Simulation summary

| Compound | Symmetry | System | Method | Result |
|---|---|---|---|---|
| Nb2Ga3 | Cmcm | - | GGA-PBEsol | cell volume per atom 16.1 Å³/atom |
| InAu2Sb | P4/mmm | (110) surface, 11.2 Å film | r2SCAN meta-GGA | mean nearest-neighbour distance 2.783 Å; slab thickness between the outermost nuclei 9.066 Å; minimum atomic pair distance r_min 2.723 Å |